CsFeNbO₄ in I4̄, tetragonal
functional: r2SCAN+rVV10
unit cell volume: 290.6 Å³
number of formula units Z: 2
volume per atom: 20.76 Å³

Cu(BF₄)F in P4/n, tetragonal
functional: r²SCAN
cell volume: 150.8 Å³
number of formula units Z: 2
volume per atom: 10.77 Å³

Ta₂Ni₄AlGe₅ in I4/mmm, tetragonal
functional: HSEsol
cell volume (24 atoms): 319.8 Å³

CuAl₃ in P6₃/mmc, hexagonal
functional: GGA-PBEsol
conventional cell volume (8 atoms): 118.2 Å³
volume per atom: 14.78 Å³